formula & symmetry & system & functional & result \\
\hline
Hf2Nb3MoN6 & Amm2, orthorhombic & ε_biax = -3% in the (001) plane & r2SCAN+SOC & mean density of states in a window of roughly ±0.4 eV centred on EF 0.334 states/eV per atom \\
monoclinic fergusonite LuNbO4 & - & holes & r2SCAN + spin-orbit coupling & S (900 K, doping 1e+18 cm⁻³) 828 uV/K; S (900 K, doping 1e+19 cm⁻³) 630 uV/K; S (900 K, doping 1e+20 cm⁻³) 432 uV/K; S (900 K, doping 1e+21 cm⁻³) 241 uV/K \\